Formula  Symmetry  Case  observed  Method  Remark  Result
Zn₆SeTe₅  R3  -  -  DFT (PBEsol)  -  lowest optical phonon at the zone centre (negative if imaginary) 41.02 cm⁻¹
vacancy-ordered double perovskite Rb2PtBr6  Fm-3m  -  -  DFT (PBEsol)  -  lowest optical phonon at the zone centre (negative if imaginary) 20.69 cm⁻¹
Ca3GaO  Pm-3m  +0.8% biaxial strain in the (001) plane  -  hybrid DFT (HSE06)  doubtful  lowest optical phonon at the zone centre (negative if imaginary) 107.4 cm⁻¹
MnPt₂Ga  Fm3̄m  -  -  DFT (r2SCAN)  -  lowest optical phonon at the zone centre (negative if imaginary) 79.45 cm⁻¹
Cs2RbRhCl6  Fm-3m  -  -  DFT (r2SCAN)  -  lowest optical phonon at the zone centre (negative if imaginary) 10.19 cm⁻¹; mean electronic relative permittivity 2.916; long-wavelength refractive index (mean over directions) 1.708; birefringence (extraordinary less ordinary index) 0.000
chromium monoboride  Cmcm  -  -  DFT (r2SCAN)  -  lowest optical phonon at the zone centre (negative if imaginary) 288.8 cm⁻¹
Ti2Pd2Ni2InAl  P-4m2  -  -  DFT (PBEsol)  -  lowest optical phonon at the zone centre (negative if imaginary) 73.24 cm⁻¹
BaCoSiO₆  P312  same cell size and shape as BaIrSiO₆  -  SevenNet-l3i5 (machine-learned potential)  -  lowest optical phonon at the zone centre (negative if imaginary) 71.70 cm⁻¹
Al5AsSb4  R3m  +1.5% shear strain between [0001] and [11-20]  -  DFT (r2SCAN)  -  lowest optical phonon at the zone centre (negative if imaginary) 40.34 cm⁻¹
HfAuAl  P6₃/mmc  same cell size and shape as NbAuAl  -  DFT (PBEsol)  -  lowest optical phonon at the zone centre (negative if imaginary) 50.43 cm⁻¹
Sr2CdBiSb  Cmc21  -  -  PET-OMat-S (machine-learned potential)  -  lowest optical phonon at the zone centre (negative if imaginary) 41.97 cm⁻¹
GaAl3N3As  P3m1  -0.8% biaxial strain in the (0001) plane  -  DFT (PBEsol)  -  lowest optical phonon at the zone centre (negative if imaginary) 55.40 cm⁻¹
ZnS  P3m1  +1.6% biaxial strain in the (0001) plane  unstrained ZnS (phase not stated): electronic permittivity 5.13 (single crystal, square of refractive index extrapolated to long wavelength, prism refraction); unstrained ZnS (wurtzite, P63mc): size of the birefringence 0.004 (single crystal, at 1400 nm); unstrained ZnS (zincblende, F-43m): refractive index 2.25 (at 10600 nm)  DFT (r2SCAN)  -  lowest optical phonon at the zone centre (negative if imaginary) 34.24 cm⁻¹; mean electronic relative permittivity 5.407; long-wavelength refractive index (mean over directions) 2.325; birefringence (extraordinary less ordinary index) -0.013
La6Cu2SiGeSe14  P3  -2.4% uniaxial strain along [1-100]  -  DFT (r2SCAN)  -  lowest optical phonon at the zone centre (negative if imaginary) 41.00 cm⁻¹
CdGa4P4Se  R3m  +1% uniaxial strain along [0001], other dimensions held  -  DFT (r2SCAN)  -  lowest optical phonon at the zone centre (negative if imaginary) 38.35 cm⁻¹; mean electronic relative permittivity 9.101; long-wavelength refractive index (mean over directions) 3.017
AgZn₂GaSe₄  I4̄2m  +2.4% strain along the [110] axis, no transverse cell relaxation  -  PET-OMat-S+D3(BJ) (machine-learned potential)  -  lowest optical phonon at the zone centre (negative if imaginary) 40.97 cm⁻¹
Au₃Ag₄  Immm  uniaxial strain ∥ [010]: +1.2%  -  DFT (PBEsol)  -  lowest optical phonon at the zone centre (negative if imaginary) 35.00 cm⁻¹
YCrSi  P4/nmm  -  -  hybrid DFT (HSE06)  not the ground state; doubtful  lowest optical phonon at the zone centre (negative if imaginary) 106.1 cm⁻¹
Pt₆AuMn  Fm3̄m  -  -  PET-OMat-S (machine-learned potential)  not the ground state  lowest optical phonon at the zone centre (negative if imaginary) 70.02 cm⁻¹
CsCd₄P₂As  P4/mmm  same cell size and shape as CsMg₄P₂As  -  DFT (PBEsol)  -  lowest optical phonon at the zone centre (negative if imaginary) 40.74 cm⁻¹
SiGeO4  P1  at 4 GPa  -  hybrid DFT (HSE06)  -  lowest optical phonon at the zone centre (negative if imaginary) 73.65 cm⁻¹
AgCoIn₂Bi₂  F222  -  -  DFT (r2SCAN)  -  lowest optical phonon at the zone centre (negative if imaginary) 26.77 cm⁻¹
YbPd₂Si₂  I4/mmm  same cell size and shape as YbNi₂Si₂  -  DFT (PBEsol)  -  lowest optical phonon at the zone centre (negative if imaginary) 128.3 cm⁻¹
AuLaO2  R-3m  -  -  PET-MAD-S 1.6 (machine-learned potential)  -  lowest optical phonon at the zone centre (negative if imaginary) 83.43 cm⁻¹